Simulation summary

Crystal; Symmetry; Method; Width of the photon-energy range with hyperbolic dispersion [eV]; Average imaginary part of the interband relative permittivity (800–2500 nm)
Ni2ZrSi (nickel zirconium silicide); Cmcm; r2SCAN; 0.00; 30